Calculated properties

[SevenNet-l3i5+D3(BJ) (machine-learned potential)] α-magnesium dichloride in R-3m, no. 166: wavenumber of the lowest-lying optical phonon at the Brillouin zone centre (negative if imaginary) = 153.3 1/cm
[DFT-r2SCAN] monoclinic ZnV5 in C2/m, no. 12: average Bader charge of V = 0.19 e, average Bader charge of Zn = -0.93 e
[DFT-r2SCAN] tetragonal Al3Co2Mn in P4/mmm, no. 123, (100)-oriented surface, terminated by a half layer of MnCo2, with 3 Al beneath: vacuum work function = 3.96 eV
[PET-OMat-S+D3(BJ) (machine-learned potential)] hexagonal Ba3As2Bi in P-62m, no. 189: compression modulus = 31 GPa
[DFT-r2SCAN] Hf3Fe8Zn in R3m: N(E_F) = 0.76 per eV per atom
[r2SCAN+rVV10] P4S5 in P21: electron effective mass at 6° from the normal to the ab plane = 1.0 m0, electron mass parallel to the b-axis = 1.0 m0, electron effective mass m_e* at 6° from a = 1.9 m0
[Boltzmann equation in r2SCAN] LuYN2 in R-3m, temperature: 300: mean phonon thermal conductivity at 300 K calculated with the r2SCAN functional = 15.5 W/mK, lowest principal lattice thermal conductivity at 300 K from the phonon Boltzmann equation with r2SCAN force constants = 13.38 W/mK, max/min LTC anisotropy at 300 K (DFT-r2SCAN + BTE) = 1.24, mean phonon Γ/ω at 300 K (r2SCAN BTE) = 1.51 %, r2SCAN BTE coherent share of κ_lat at 300 K = 1.40 %
[DFT-r2SCAN] GdRh2 in Fd-3m: nearest-neighbour Rh–Rh distance = 2.66 angstrom, first-neighbor distance r(Gd–Rh) = 3.12 angstrom
[DFT-r2SCAN] orthorhombic Sn4Ga4Ba3 in Immm, no. 71, 119Sn Mössbauer parameters: average isomer shift relative to CaSnO3 or SnO2 = 2.13 mm/s
[r2SCAN+rVV10] BaS6 in Pbca, neutral Ba vacancy, Ba-rich: ΔM_tot = 0.0 Bohr magnetons
[GW (G0W0@r2SCAN)] triclinic AlGaCaSe2TeS in P1, no. 1: calculated direct band gap = 3.505 eV
[DFT-r2SCAN] monoclinic Al2Fe2La2C in C2/m, no. 12: magnetization M = 0.00 μ_B/atom
[DFT-r2SCAN] DyYO2(CN2) in P3m1: ab-plane hole mass = 2.9 m0, hole effective mass along [001] = 3.4 m0
[r2SCAN+SOC] MnFeAl2 in Pmm2: magnetic anisotropy energy density = 0.41 MJ/m³, E_MCA = 0.068 meV per magnetic atom
[DFT-PBEsol] MoVPtSe6, neutral Se-site vacancy (v_Se) (next to 2 Mo and 1 V) in a sheet, calculated in a cell of 27 atoms: vacuum work function = 5.26 eV
[r2SCAN with the coupling to phonons] V3N in P21, spin-orbit: if heavy: electronic heat capacity coefficient calculated with r2SCAN, after any correction for spin-orbit interaction = 6.79 mJ/(mol K²)
[r2SCAN+rVV10] tetragonal Ga2MgTe4 in P-42m, no. 111: electron effective mass in the ab plane = 0.19 m0, electron mass parallel to the c-axis = 0.21 m0
[DFT-r2SCAN] orthorhombic BiRhMg3 in Pmma, no. 51: width of the energy range where the principal components of Re ε differ in sign = 0.00 eV, absorptive part ε_2 of the interband dielectric function averaged from 800 to 2500 nm = 22
[r2SCAN+rVV10] F-43m ZnSe(100)/P4_2/nmc HfO2(001) stack: work of separation per unit area = 0.44 J m-2, shortest distance across the interface = 2.04 angstrom, potential step due to the interface dipole = 0.44 eV
[r2SCAN and r2SCAN+rVV10] monoclinic AlInTe3 in Cc, no. 9 (remark: signs depend on the cell's orientation): Pockels tensor component r13 = -3.62 pm/V, Pockels tensor component r51 = -2.87 pm/V, Pockels tensor component r31 = 0.23 pm/V, Pockels tensor component r53 = 0.03 pm/V
[DFT-r2SCAN] tetragonal Pd2ZrMgSb2 in I-42d, no. 122: electron effective mass in the ab plane = 0.51 m0, electron mass parallel to the c-axis = 9.0 m0
[PET-MAD-S 1.6+D3(BJ) (machine-learned potential)] trigonal Zn2Rb2AsP in P-3m1, no. 164, 2/2 SL: compression modulus = 39 GPa
[DD-RSH-CAM+SOC] InBr2I in P63/mmc: calculated electronic band gap = 2.58 eV
[DFT-r2SCAN] orthorhombic ordered TiGe1.5Si0.5 in Pmma, no. 51: interband imaginary permittivity ε″ at 0.5 eV = 43, interband imaginary permittivity ε″ at 0.75 eV = 32, interband imaginary permittivity ε″ at 1 eV = 25, interband imaginary permittivity ε″ at 1.25 eV = 25, interband imaginary permittivity ε″ at 1.5 eV = 24, interband imaginary permittivity ε″ at 2 eV = 26
[DFT-r2SCAN] tetragonal Cs2AsOF5 in I4mm, no. 107: average on-site IFC (Cs) = 32 N/m, average on-site IFC (As) = 723 N/m, average on-site IFC (O) = 266 N/m, average on-site IFC (F) = 143 N/m
[DFT-r2SCAN] cubic tantalum metal (Ta) in Fd-3m, no. 227: compression modulus = 203 GPa; vs observed: Ta (phase not stated): bulk modulus = 200 GPa (measurement temperature between 1 and 300 K)
[DFT-r2SCAN] langasite-type NbAl3Sr3Si2O14: average volume per atom = 12.8 Å3/atom
[N12] coesite (silicon dioxide), under biaxial strain of +0.8% in the (010) plane: directionally averaged hole effective mass (harmonic mean) = 5.160 m0
[r2SCAN+rVV10] triclinic GaInZnTe3S in P1, no. 1: EFG tensor eigenvalue V_zz for S = -9.55 ×10²¹ V/m², electric field gradient asymmetry η at the sulfur nucleus = 0.47, S quadrupolar coupling constant C_Q (absolute value) = 16.0 MHz, highest nuclear quadrupole resonance frequency of sulfur = 8.31 MHz
[DFT-r2SCAN] orthorhombic IrGa2BiO8 in Cmmm, no. 65: m_e* along a = 1.3 m0, electron mass parallel to the b-axis = 16 m0, electron mass parallel to the c-axis = 28 m0
[r2SCAN+U] rhombohedral V6MnMg7O14 in R-3, no. 148: compression modulus = 173 GPa
[r2SCAN+rVV10] PtTeSe on HfSeS: binding energy per unit area = 14.3 meV/Å^2, interface spacing = 3.33 angstrom, interface dipole barrier = 0.0217 eV